DFT results

With r2SCAN, we obtain for InSi (No. 36) a cell volume V (96 atoms) of 2296 Å³. With HSE06+D3, we obtain for AuPS2 (Pm) a cell volume V of 91.91 Å³ and a number of formula units Z of 1. With PBEsol, we obtain for D022 TaPd3 a volume of the conventional unit cell of 119.7 Å³ and a number of formula units Z of 2. With r2SCAN, we obtain for MoCu (No. 194) a volume of the conventional unit cell (Z = 2) of 60.23 Å³. Calculations on copper aluminum selenide (CuAlSe2) (No. 31) with SG4 yield a cell volume of 170.9 Å³, a number of atoms in the cell of 8 and a volume per atom of 21.37 Å³. With r2SCAN+rVV10, we obtain for Ba3(O2)7 (No. 12) a volume of the unit cell (Z = 2) of 556.9 Å³. Calculations on Li3PSe4 (Pmn21) with r2SCAN yield a unit cell volume (16 atoms) of 371.0 Å³. Calculations on calcium orthosilicate (Ca2SiO4) (No. 74) with r2SCAN yield a volume of the conventional unit cell (56 atoms) of 697.8 Å³. With SevenNet-l3i5 (machine-learned potential), we obtain for Li3PTe4 (I-43m) a volume of the unit cell (Z = 2) of 404.9 Å³. With optB88-vdW, we obtain for Ge3C5 (No. 1) a volume of the conventional unit cell of 97.14 Å³ and a number of atoms in the cell of 8. With r2SCAN, we obtain for BaCu3In (No. 107) a volume of the conventional unit cell of 214.3 Å³ and a number of formula units Z of 2. With PET-OMat-S (machine-learned potential), we obtain for BaEuSi4 (No. 164) a volume of the conventional unit cell (Z = 1) of 138.7 Å³. With SevenNet-l3i5 (machine-learned potential), we obtain for Pb3Sn (No. 160) a unit cell volume (hexagonal axes, Z = 3) of 510.8 Å³. Calculations on Sr4ZnSn (No. 2) with r2SCAN yield a unit cell volume (Z = 2) of 478.7 Å³. Calculations on Ca2PbSi3O9 (P-1) with r2SCAN yield a unit cell volume (30 atoms) of 393.9 Å³ and a volume per atom of 13.13 Å³. Calculations on MoSeTe (No. 187) with PET-OMat-S+D3(BJ) (machine-learned potential) yield a volume of the unit cell of 131.0 Å³ and a number of atoms in the cell of 6.